First-principles data

At the DFT-LDA level, La₂RuAlO₆ (P4/mmm) shows a unit cell volume of 111.4 Å³ and a number of formula units Z of 1.
According to DFT (PBEsol), half-Heusler ZrNiGe (F-43m) has a unit cell volume of 197.2 Å³ and a number of formula units Z of 4.
At the r²SCAN+D3(BJ)-ATM level, IrIn₃ (Cmcm) shows a unit cell volume of 330.9 Å³ and a number of formula units Z of 4.
According to r²SCAN+U, Co(IO₃)₂ (P3) has a unit cell volume (Z = 1) of 129.9 Å³ and a volume per atom of 14.43 Å³.
According to PBE+U, GdMoO₄Cl (C2/m) has a unit cell volume of 511.6 Å³ and a number of formula units Z of 4.
At the HSE06+D3(BJ) level, ordered Hf₀.₅Ti₀.₅SSe (P2/m) shows a unit cell volume of 125.6 Å³ and a number of atoms in the cell of 6.
According to r²SCAN+rVV10, PbMn₂GeO₆ (R3) has a unit cell volume (hexagonal axes, 30 atoms) of 342.3 Å³.
At the BLYP level, cubic perovskite SrTiO₃ shows a unit cell volume of 62.70 Å³ and a number of atoms in the cell of 5.
At the rev-vdW-DF2 level, ordered In₀.₅Al₀.₅Si (P4/mmm) shows a unit cell volume (4 atoms) of 76.61 Å³ and a volume per atom of 19.15 Å³.
At the r2SCAN meta-GGA level, Li₈Te₂O₉ (P-1) shows a unit cell volume of 802.6 Å³ and a number of formula units Z of 4.
According to PET-OMat-S+D3(BJ) (machine-learned potential), SbGaSSe₂ (R3m) has a unit cell volume (hexagonal axes, 15 atoms) of 380.4 Å³.
At the HSE06 hybrid DFT level, CuBiSF₂ (Cmcm) shows a unit cell volume (Z = 4) of 367.2 Å³.
At the HSE12s level, Hf₂Si (I4/mcm) shows a unit cell volume (12 atoms) of 224.7 Å³ and a volume per atom of 18.73 Å³.
At the vdW-DF2 level, β-alumina (NaAl₁₁O₁₇) shows a unit cell volume (58 atoms) of 647.9 Å³ and a volume per atom of 11.17 Å³.
At the r2SCAN meta-GGA level, Cs₂AgNbO₄ (I-4) shows a unit cell volume (Z = 2) of 342.4 Å³.
At the r2SCAN meta-GGA level, MnNi₁₅Ge₄ (P4/mmm) shows a unit cell volume of 221.6 Å³ and a number of formula units Z of 1.